DFT results

[r²SCAN] Pb5SrTe6 [C2/m]: lowest zone-centre optic mode frequency (negative when imaginary) = 25.27 cm⁻¹, average high-frequency dielectric constant = 16.59, isotropically averaged refractive index n(λ → ∞) = 4.073
[PBEsol+DMFT] Al9CuMoW [P312]: largest persistent d-electron local moment in the paramagnet = 0.379 μB, highest instantaneous on-site magnetic moment of the d electrons = 1.782 μB, quasiparticle mass enhancement = 1.129